compound  symmetry  theory  remark  result
alpha-silicon nitride  P31c  GGA-PBE  -  volume of the unit cell 299.3 Å³; number of atoms in the cell 28
wurtzite CdO  P63mc  SevenNet-0 (machine-learned potential)  -  volume of the unit cell 68.12 Å³; number of formula units Z 2; volume per atom 17.03 Å³
SrMn2Co2Al2Ge2  I4mm  r²SCAN  -  volume of the unit cell 290.2 Å³; number of atoms in the cell 18
hexagonal Ba5 Mg19 Si12  P6̄2m  r²SCAN  -  volume of the unit cell 833.4 Å³; number of formula units Z 1; volume per atom 23.15 Å³
tetragonal Ag1 La1 O1 S1  P4/nmm  r2SCAN+D4  -  volume of the unit cell (8 atoms) 148.6 Å³
trigonal C2 Ge2 Pb3 Sn1  P3m1  PET-OMAD-S (machine-learned potential)  -  volume of the unit cell (Z = 1) 181.4 Å³; volume per atom 22.67 Å³
rhombohedral sodium tetrathiotantalate  R3c  GGA-PBE  -  volume of the unit cell (hexagonal axes, 48 atoms) 1148 Å³
orthorhombic Al1 Bi1 Ni6  Pmm2  GGA-PBE  -  volume of the unit cell 101.8 Å³; number of formula units Z 1
triclinic Ga3 V2  P1̄  r²SCAN  -  volume of the unit cell 71.46 Å³; number of formula units Z 1; volume per atom 14.29 Å³
HAuO2  Pmn21  MACE-MPA-0 (machine-learned potential)  doubtful: it relaxed to a cell whose proportions differ from the given one's by over 8%  volume of the unit cell 117.5 Å³; number of formula units Z 2
tetragonal Li1 Mg14 O16 Sb1  P4/mmm  SevenNet-l3i5 (machine-learned potential)  -  volume of the unit cell (Z = 1) 323.5 Å³; volume per atom 10.11 Å³
Mg8Ir2MnCu  P422  SevenNet-0 (machine-learned potential)  not the ground state  volume of the unit cell 221.1 Å³; number of atoms in the cell 12; volume per atom 18.43 Å³
Pd2RhIn3  P-3m1  r²SCAN  -  volume of the unit cell (6 atoms) 102.6 Å³; volume per atom 17.10 Å³
hexagonal Al1 In1 O3  P6₃/mmc  RPBE  -  volume of the unit cell (Z = 2) 115.1 Å³
cubic Ge1 Hf1  Fm3̄m  AM05  -  volume of the unit cell (Z = 4) 154.6 Å³
tetragonal Ag1 Pt6 Sc1  P4/mmm  r2SCAN+SOC  -  volume of the unit cell 125.5 Å³; number of formula units Z 1
rhombohedral Al2 O6 Pb1 Zr1  R32  SevenNet-l3i5 (machine-learned potential)  -  volume of the unit cell (hexagonal axes) 321.2 Å³; number of formula units Z 3
orthorhombic chromium(II) chloride  Pnn2  GGA-PBEsol  -  volume of the unit cell 129.0 Å³; number of formula units Z 2
monoclinic Al4 Ga2 O9  C2/m  HSE  -  volume of the unit cell (60 atoms) 580.2 Å³
cubic Ge1 O3 Sn1  Pm3̄m  GGA-PBEsol  -  volume of the unit cell (5 atoms) 64.38 Å³
3R-ScCuO₂  -  r²SCAN  -  volume of the unit cell (hexagonal axes) 153.9 Å³; number of formula units Z 3
hexagonal Fe3 Ni2 Th1  P6/mmm  r²SCAN  -  volume of the unit cell (6 atoms) 89.10 Å³; volume per atom 14.85 Å³
orthorhombic Ga1 Rh3 Zn3  Cmmm  r²SCAN  -  volume of the unit cell 408.2 Å³; number of atoms in the cell 28
orthorhombic Al2 As1 Ga2 N2 P1  Fmm2  WC  -  volume of the unit cell 506.3 Å³; number of formula units Z 4; volume per atom 15.82 Å³